DFT-r2SCAN run on BaAg2Nb2O7 (space group Imm2, orthorhombic) finished: cell volume V = 346.8 Å³, number of atoms in the cell = 24
DFT-r2SCAN run on ScPdLiAl (space group I-4m2, tetragonal) finished: cell volume V = 127.8 Å³, number of atoms in the cell = 8
rev-vdW-DF2 run on SbInSeTe2 (space group R3m, rhombohedral) finished: cell volume V (hexagonal axes) = 451.4 Å³, number of formula units Z = 3
SevenNet-l3i5 (machine-learned potential) run on MgCu2SiTe4 (space group Amm2, orthorhombic) finished: cell volume V (Z = 2) = 463.5 Å³, volume per atom = 28.97 Å³